When Pb2P2O7 (C2/m) is calculated with GGA-PBE, the cell volume V (Z = 2) is 345.0 Å³.
When orthorhombic TaWNi6 (Pmm2, orthorhombic) is calculated with r2SCAN meta-GGA, the volume of the unit cell is 94.16 Å³, the number of atoms in the cell is 8 and the volume per atom is 11.77 Å³.
When Sc4Rh2CuZn (R-3m) is calculated with r2SCAN meta-GGA, the cell volume (hexagonal axes, Z = 3) is 411.1 Å³ and the volume per atom is 17.13 Å³.
When orthorhombic Cd4Al (Immm, orthorhombic) is calculated with GGA-PBEsol, the cell volume V is 202.5 Å³ and the number of formula units Z is 2.
We ran GGA-PBEsol on Pb4CdHgS4Se2 (P1) and found that its volume of the unit cell is 309.7 Å³, its number of formula units Z is 1 and its volume per atom is 25.81 Å³.
We ran GGA-PBEsol on monoclinic ordered Sr2CaSn0.5Ge0.5Te4 (C2/m, monoclinic) and found that its cell volume is 1061 Å³ and its number of atoms in the cell is 32.
When tetragonal Sc3Au2Ga (P4/mmm, tetragonal) is calculated with DFT-LDA, the cell volume V (Z = 1) is 107.6 Å³.
When L10 iron palladium is calculated with MEAM (force field), the unit cell volume is 27.30 Å³ and the number of formula units Z is 1.
When rhombohedral Ga4NP2Sb (R3m, rhombohedral) is calculated with DFT-LDA, the volume of the conventional unit cell (hexagonal axes, Z = 3) is 464.3 Å³.
We ran HSE06 hybrid DFT on orthorhombic Cu2Au3Sn (Cmmm, orthorhombic) and found that its unit cell volume (12 atoms) is 200.0 Å³.
We ran DFT-LDA on tetragonal In2Al3Sb5 (I-4m2, tetragonal) and found that its volume of the conventional unit cell is 606.1 Å³ and its number of formula units Z is 2.
When cubic Y3GaN (Pm-3m, cubic) is calculated with r2SCAN-L, the unit cell volume (5 atoms) is 105.5 Å³.
We ran GGA-PBE on orthorhombic In4Ga4P2Sb5As (Fmm2, orthorhombic) and found that its unit cell volume is 1904 Å³, its number of formula units Z is 4 and its volume per atom is 29.74 Å³.
When cubic PdIn (Pm-3m, cubic) is calculated with vdW-DF3-opt2, the volume of the unit cell (2 atoms) is 35.06 Å³.
When LiI (Fm-3m) is calculated with r2SCAN meta-GGA, the cell volume is 218.1 Å³, the number of formula units Z is 4 and the volume per atom is 27.26 Å³.
When tetragonal Na2Pt2In (P4/mbm, tetragonal) is calculated with r2SCAN meta-GGA, the volume of the unit cell is 212.6 Å³ and the number of formula units Z is 2.